Calculated properties

LiRhF₅ (C2/c) was studied in r²SCAN, where its magnetic moment equals 0.00 μB per atom.

Ti₃MoGa (C2/m) was studied in r²SCAN, where its quadrupole coupling size (Ga) equals 24.7 MHz and its highest NQR line (Ga) equals 12.4 MHz.

Within r²SCAN, Pb2VO2(SeO3)2Cl (P21) is found to have a shear modulus of 24.5 GPa, a Young's modulus of 61.4 GPa, a Poisson ratio of 0.25, a density of 5.88 g/cm³, a hydrostatic bulk modulus of 39.1 GPa and a universal anisotropy index of 0.79. When Pb2VO2(SeO3)2Cl (monoclinic) is measured, the density is 5.926 g/cm³ (calculated from X-ray cell).

Within r²SCAN, ScIr₂SiB (I4mm) is found to have a states at the Fermi level per eV per atom of its element (Sc 3d) of 0.41, a states at the Fermi level per eV per atom of its element (Ir 5d) of 0.20, a states at the Fermi level per eV per atom of its element (Si 3p) of 0.14 and a states at the Fermi level per eV per atom of its element (B 2p) of 0.097.

Within r²SCAN, Ga₄Al₂Bi (C2/m) is found to have a mean Bader charge (Ga) of -0.28 e, a mean Bader charge (Al) of 0.53 e and a mean Bader charge (Bi) of 0.03 e.

Within r2SCAN+U, YCrTeO₆ (P3̄1c) is found to have an elastic constant (C11) of 304 GPa, an elastic constant (C12) of 132 GPa, an elastic constant (C13) of 107 GPa, an elastic constant (C33) of 198 GPa, an elastic constant (C44) of 86.9 GPa and an elastic constant (C15) of 21.7 GPa.

cubic ScN(100) contacted by cubic LaPb₃(100) was studied in r2SCAN+rVV10 with HSE06 band edges (remark: this method failed a lab check: a barrier's change between two metals on one substrate), where its electron barrier equals -0.07 eV and its hole barrier equals 0.99 eV.

Within r²SCAN, Zr₂IrCo₃ (R3̄m) is found to have a volume of 14.2 Å³ per atom.

A substitutional Dy impurity at the Cd site in K₃Cd₂SbO₆ (C2/m) (at the allowed chemical potentials that minimize its formation energy) was studied in r2SCAN with HSE06 band edges, where its formation energy with Fermi level in mid gap equals -0.45 eV.

Pd₆Pt₃Cu (P2₁/m) was studied in r²SCAN, where its nearest neighbours (Pd–Cu) equals 2.63 Å, its nearest neighbours (Pd–Pd) equals 2.69 Å and its nearest neighbours (Pd–Pt) equals 2.74 Å.

C₂₀H₃₆N₂O₄ (P1̄) was studied in r2SCAN+rVV10, where its volume equals 8.1 Å³ per atom.

Lu₄Zr₃O₁₂ (P1̄) was studied in r²SCAN, where its nearest neighbours (Zr–O) equals 2.06 Å and its nearest neighbours (Lu–O) equals 2.15 Å.